DFT results

According to r2SCAN meta-GGA, Ru-99 Mossbauer data on SrMnRuP2 [I-4m2] has a Ru isomer shift relative to Ru metal of -0.35 mm/s, a Ru quadrupole coupling constant of 0.29 mm/s, a main component V_zz of the EFG tensor at Ru of 3.77 ×10²¹ V/m² and an EFG asymmetry (Ru) of 0.33.